* BaYCuSe3 (Cmcm): GGA-PBE cell volume V (Z = 4) 628.6 Å³
* rock-salt GeSe (Fm-3m): optB88-vdW cell volume V 187.8 Å³, number of atoms in the cell 8
* Sn2PtSe6 (C2/m): r2SCAN+D3(BJ) cell volume V 443.4 Å³, number of formula units Z 2, volume per atom 24.64 Å³
* α-Zr (P63/mmc): r²SCAN cell volume V (2 atoms) 46.87 Å³
* C6H9BrN2S2 (C2/c): HSE06+D3 cell volume V (Z = 8) 1857 Å³
* Y2NiPo6 (Amm2): r2SCAN+rVV10 cell volume V 542.3 Å³, number of formula units Z 2
* BaBi3Fe3TiO12 (R3): r²SCAN cell volume V (hexagonal axes, 60 atoms) 760.8 Å³
* USbTe (P4/nmm): r²SCAN cell volume V (6 atoms) 176.2 Å³, volume per atom 29.37 Å³